formula	space group	case	functional	Seebeck coefficient S at T = 600 K and doping concentration 1e+18 cm⁻³ [uV/K]	Seebeck coefficient S at T = 600 K and doping concentration 1e+19 cm⁻³ [uV/K]	Seebeck coefficient S at T = 600 K and doping concentration 1e+20 cm⁻³ [uV/K]
BiAuOS	C2/m	mobile electrons	HSE06 with spin–orbit coupling	48	-30	-65